DFT results

With r2SCAN+rVV10, we obtain for GaAlS3 (P-3m1) a volume of the conventional unit cell (10 atoms) of 199.4 Å³ and a volume per atom of 19.94 Å³.

Calculations on ScZrTi2Bi2 (I4mm) with GGA-PBEsol yield a volume of the conventional unit cell of 255.0 Å³ and a number of atoms in the cell of 12.

Calculations on Ta2AgF12 (P-1) with vdW-DF3-opt2 yield a volume of the conventional unit cell (15 atoms) of 219.4 Å³.

Calculations on MgGa2Te4 (I-42m) with r2SCAN+rVV10 yield a volume of the conventional unit cell of 443.1 Å³ and a number of atoms in the cell of 14.

With GGA-PBE, we obtain for Mg2Cu (Fddd) a volume of the conventional unit cell of 874.6 Å³ and a number of atoms in the cell of 48.

With PET-OMat-S (machine-learned potential), we obtain for In2AlSb3 (P3m1) a volume of the conventional unit cell (6 atoms) of 206.0 Å³.

With r2SCAN meta-GGA, we obtain for ZrSn3O8 (P2/c) a volume of the conventional unit cell of 289.0 Å³, a number of formula units Z of 2 and a volume per atom of 12.04 Å³.

With r2SCAN+rVV10, we obtain for Cs2Ce2PuSe6 (C2/m) a volume of the conventional unit cell (22 atoms) of 803.2 Å³.

With r2SCAN meta-GGA, we obtain for Pd2GeSi (Pmma) a volume of the conventional unit cell of 120.1 Å³, a number of formula units Z of 2 and a volume per atom of 15.01 Å³.

Calculations on InB4As5 (Imm2) with r2SCAN meta-GGA yield a volume of the conventional unit cell (Z = 2) of 320.9 Å³.

Calculations on NiSi (Pmmn) with r2SCAN meta-GGA yield a volume of the conventional unit cell (4 atoms) of 45.28 Å³.

Calculations on MgMn2MoO6 (R3) with r2SCAN+U yield a volume of the conventional unit cell (hexagonal axes, Z = 3) of 333.6 Å³ and a volume per atom of 11.12 Å³.

Calculations on ordered Hg0.5Zn0.5S0.5Se0.5 (P6_3mc) with GGA-PBEsol yield a volume of the conventional unit cell of 190.1 Å³ and a number of atoms in the cell of 8.

With GGA-PBE, we obtain for Zr2VZn3 (R-3m) a volume of the conventional unit cell (hexagonal axes, 18 atoms) of 306.2 Å³.

With SevenNet-0+D3(BJ) (machine-learned potential), we obtain for In4Sb3Bi (P-4m2) a volume of the conventional unit cell (8 atoms) of 287.1 Å³.

With EAM (force field), we obtain for CoPd7Pt (Imm2) a volume of the conventional unit cell (18 atoms) of 257.9 Å³.